Task: estimate the r2SCAN with HSE06 band edges result for an Al dopant on a Zn site (AlZn) in monoclinic ZnMg2S3 (space group Cc, No. 9) (remark: further charges may be stable).
Answer: number of unpaired electrons in the +1 charge state 0.00 and number of unpaired electrons in the 0 charge state 1

Task: estimate the DFT (PBEsol) result for an Au dopant on a Pt site (AuPt) (next to 12 Pt) in cubic CuPt7 (space group Fm-3m, No. 225) (1-in-28 replacement).
Answer: ΔE_sub 0.55 eV

Task: estimate the DFT (r2SCAN) result for Li4CaZn2 (space group Cmmm).
Answer: bulk modulus B0 23 GPa

Q: What does TM give for WRu3 (space group Pmmn)?
A: The near-Fermi-level density of states (DOS, window half-width ≈ 0.2 eV) is 0.994 states/eV per atom.

Q: What does DFT (r2SCAN) give for monoclinic HgAg2Li2F6 (space group C2/m, No. 12)?
A: The energy spacing of the two uppermost valence bands is 0.07 eV.

Task: estimate the DFT (r2SCAN) result for orthorhombic NiFeZr6 (space group Amm2, No. 38).
Answer: largest local spin moment inside an integration sphere 1.78 μ_B

Task: estimate the DFT (r2SCAN) result for the (1 3 0) surface plane of orthorhombic Ga8Pd3Y3 (space group Immm, No. 71).
Answer: surface formation energy 1.32 J/m²

Task: estimate the DFT (PBEsol) result for a vanadium dopant on a Ti site in tetragonal AlTiN (space group I-4m2, No. 119) (1-in-10 replacement).
Answer: near-Fermi-level density of states (DOS, window half-width ≈ 0.4 eV) 0.538 states/eV per atom

Task: estimate the DFT (PBEsol) result for monoclinic PbSnRh10 (space group C2/m, No. 12).
Answer: near-Fermi-level density of states (DOS, window half-width ≈ 0.4 eV) 1.230 states/eV per atom

Q: What does hybrid DFT (HSE06) give for Hf2MoPd (space group Fm-3m)?
A: The near-Fermi-level density of states (DOS, window half-width ≈ 0.2 eV) is 0.287 states/eV per atom and the mean carrier speed at the Fermi energy is 6.104 10⁵ m/s.

Task: estimate the DFT (LDA) result for tetragonal Mg2GeSiAs4 (space group I-4, No. 82) (remark: doubtful).
Answer: electron effective mass m* 0.10 m_0

Task: estimate the r2SCAN+U result for monoclinic VP4O12 (space group C2/m, No. 12).
Answer: average Bader charge of V 2.34 e, average Bader charge of P 3.87 e and average Bader charge of O -1.48 e

Task: estimate the DFT (PBEsol) result for trigonal Li3FrS2 (space group P-3m1, No. 164) (ε_biax = -2% in the (10-10) plane).
Answer: cell volume per atom 31.5 Å³/atom

Measurements on In2O3 (cubic bixbyite, Ia-3) find an optical gap of 3.75 eV.
Task: estimate the GW (G₀W₀@r2SCAN) result for Rh2O3(II)-type In2O3.
Answer: calculated E_gap 2.68 eV

Task: estimate the HSE06+D3 result for monoclinic C6H6IP (space group P2_1/m, No. 11) (-2.4% [010] uniaxial strain, lateral dimensions fixed).
Answer: mean nearest-neighbour distance 1.247 Å, min. P–1NN distance 1.716 Å and maximum first-shell P–neighbour separation r_max 1.722 Å

Task: estimate the r2SCAN+U result for BaNiInO4 (space group P2/m).
Answer: heat of formation -1.71 eV atom⁻¹

Q: What does HSE06 with spin–orbit coupling give for electrons in La4Zr3O12 (space group P-1)?
A: The thermopower S with 1e+18 carriers/cm³ at 300 K is -610 μV K⁻¹, the thermopower S with 1e+19 carriers/cm³ at 300 K is -412 μV K⁻¹, the thermopower S with 1e+20 carriers/cm³ at 300 K is -217 μV K⁻¹ and the thermopower S with 1e+21 carriers/cm³ at 300 K is -58 μV K⁻¹.

Task: estimate the DFT (r2SCAN) result for orthorhombic Pt2RhMn (space group Cmmm, No. 65).
Answer: unscreened plasma frequency 5.34 eV, rms electron group velocity at EF 4.96 ×10⁵ m/s, ρλ 9.19 ×10⁻¹⁶ Ω m², lowest free-carrier plasma energy 4.10 eV, ωp,max 6.17 eV and electrical resistivity times electron mean free path (ρ·λ) for transport along the best axis 7.65 ×10⁻¹⁶ Ω m²

Task: estimate the r2SCAN+rVV10 result for monoclinic Bi2AuIrBa (space group P2_1/m, No. 11).
Answer: average Bader charge of Ba 1.30 e, average Bader charge of Ir -1.07 e, average Bader charge of Au -0.65 e and average Bader charge of Bi 0.21 e

Task: estimate the hybrid DFT (HSE06) result for orthorhombic CuRaO2 (space group Cmcm, No. 63).
Answer: size of the largest magnetic moment inside any copper atomic sphere 0.64 μ_B

Task: estimate the r2SCAN+rVV10 result for 2H-WTe2 ([0001] axis strained uniaxially by -1%).
Answer: average transverse strain 0.069 %

Q: What does HSE06 with spin–orbit coupling give for an AlGaAs (Al fraction 0.4375)/AlAsP (P fraction 0.1875) heterostructure on Al0.4375Ga0.5625As(001)?
A: The electron barrier from Al0.4375Ga0.5625As into AlAs0.8125P0.1875 is -0.350 eV, the hole barrier from Al0.4375Ga0.5625As into AlAs0.8125P0.1875 is 0.391 eV, the calculated band gap of Al0.4375Ga0.5625As is 1.910 eV and the calculated band gap of AlAs0.8125P0.1875 is 1.951 eV.

Task: estimate the r2SCAN+U result for monoclinic AgV2P3O11 (space group C2/c, No. 15).
Answer: average Bader charge of Ag 0.77 e, average Bader charge of V 2.06 e, average Bader charge of P 3.89 e and average Bader charge of O -1.50 e

Task: estimate the r2SCAN+rVV10 result for Pbcn FeAl3Si2(100) on P4/nmm LaCuOS(101).
Answer: shortest interatomic distance across the interface 1.73 Å and interface dipole 1.24 eV

Q: What does DFT (r2SCAN) give for orthorhombic Fe2YGeC (space group Cmcm, No. 63)?
A: The shear elastic modulus is 77.1 GPa, the E is 194 GPa, the ν is 0.26, the ρ is 6.67 g/cm³, the bulk modulus −V(∂P/∂V) is 136 GPa and the universal anisotropy is 0.32.

Q: What does DFT (r2SCAN) give for orthorhombic PdIrMo2 (space group Pmm2, No. 25)?
A: The unscreened plasma frequency is 5.46 eV, the rms electron group velocity at EF is 5.19 ×10⁵ m/s, the ρλ is 9.07 ×10⁻¹⁶ Ω m², the lowest free-carrier plasma energy is 4.50 eV, the ωp,max is 6.52 eV and the electrical resistivity times electron mean free path (ρ·λ) for transport along the best axis is 6.70 ×10⁻¹⁶ Ω m².

Q: What does hybrid DFT (HSE06) give for Li on Sr's site in Sr2MgBiSb (space group Cmc21) (site 4a at 0 0.03 0)?
A: The acceptor ionization energy (0/−1) is 0.03 eV and the (0/−1) thermodynamic transition level below the conduction band edge is 1.15 eV.

As measured, MnB2 (P6/mmm) has a formation enthalpy of -94.14 kJ/mol, or -0.3252 eV/atom (298 K).
Q: What does DFT (r2SCAN) give for AlB2-type MnB2?
A: The heat of formation is -0.34 eV atom⁻¹.

Task: estimate the PET-OMat-S (machine-learned potential) result for V2MoCr (space group F-43m) (+3% biaxial strain in the (001) plane).
Answer: energy difference ΔE with respect to the unstrained lattice 24.76 meV/atom and average in-plane stress (tensile positive) 9.678 GPa

Q: What does r2SCAN+rVV10 give for triclinic C24H42Br2N2S2Si2 (space group P-1, No. 2)?
A: The density of states effective mass for electrons is 6.5 m_0, the electron effective density of states (Nc) at 300 K is 4.2e+20 per cm³, the energy difference between the first and second conduction bands is 0.89 eV, the hole mass is 34 m_0, the m*_DOS,h is 12 m_0 and the effective DOS Nv (T = 300 K) is 1e+21 per cm³.

Q: What does strained cells' stresses (r2SCAN+U) give for rhombohedral ZnCs4P2 (space group R-3m, No. 166)?
A: The longitudinal modulus CL as entered in AMSET is 23 GPa.

Q: What does r2SCAN+rVV10 with HSE06 band edges give for Rh(111)/Ta2O5(110)?
A: The n-type barrier height is 2.18 eV.